r2SCAN + SOC predicts that hole carriers in hexagonal NbNaS2 (P63/mmc, No. 194) (remark: The undoped crystal's own electrons and holes change the coefficient by 10 μV/K or more up to 10¹⁹ per cm³ at 900 K, and the second set's often at heavier doping and lower temperature too. Those values hang on the gap, and on giving electrons and holes the same relaxation time. r2SCAN usually makes a gap too narrow. HSE06 gives these bands a gap of 1.12 eV) has a peak thermoelectric power factor per relaxation time at 600 K of 20 ×10¹⁰ W/(m K² s) and a peak thermoelectric power factor per relaxation time at 900 K of 36 ×10¹⁰ W/(m K² s).